beta-MoMgO4; DFT (r2SCAN); conventional cell volume: 642.2 Å³; number of formula units Z: 8; volume per atom: 13.38 Å³
SrSn4Se5 (Immm); r²SCAN+rVV10; conventional cell volume (Z = 2): 554.8 Å³
B2NAs (P-6m2); rev-vdW-DF2; conventional cell volume (4 atoms): 53.56 Å³; volume per atom: 13.39 Å³
K2NiF4-type Ca2SiO4; DFT (r2SCAN); conventional cell volume (Z = 2): 148.9 Å³; volume per atom: 10.63 Å³
VIr4Pd3 intermetallic (I4/mmm); DFT-PBEsol; conventional cell volume (16 atoms): 224.0 Å³
Mn2NiCu5 intermetallic (P4/mmm); DFT (r2SCAN); conventional cell volume: 193.4 Å³; number of atoms in the cell: 16
CoPdSi2 (P21); SevenNet-0 (machine-learned potential); conventional cell volume: 100.9 Å³; number of atoms in the cell: 8; volume per atom: 12.61 Å³
manganese gallium germanide Mn6GaGe (P-6m2); DFT-PBEsol; conventional cell volume (Z = 1): 91.25 Å³
tin germanide SnGe (P6_3/mmc); GFN1-xTB (tight binding) (remark: doubtful: it relaxed to a cell whose proportions differ from the given one's by over 8%); conventional cell volume: 85.56 Å³; number of formula units Z: 2
NaH6TeO6F (R3); DFT-PBEsol; conventional cell volume (hexagonal axes): 412.0 Å³; number of atoms in the cell: 45; volume per atom: 9.155 Å³
OsTi8Si15O48 (P1); r²SCANh; conventional cell volume: 841.7 Å³; number of atoms in the cell: 72
EuNa4Si2S6 (C2/m); DFT-PBE; conventional cell volume (Z = 2): 592.3 Å³; volume per atom: 22.78 Å³
calcium cadmium oxide Ca2CdO3 (P-3m1); PET-MAD-S 1.6 (machine-learned potential); conventional cell volume (Z = 1): 80.86 Å³; volume per atom: 13.48 Å³
SnP2O6F2 (P-3); HSE06+D3; conventional cell volume: 149.7 Å³; number of formula units Z: 1; volume per atom: 13.61 Å³
tantalum vanadium carbide Ta3VC3 (R3m); DFT (r2SCAN); conventional cell volume (hexagonal axes, 21 atoms): 245.9 Å³
molybdenum iron phosphide MoFeP (P-62m); DFT (r2SCAN); conventional cell volume: 109.9 Å³; number of atoms in the cell: 9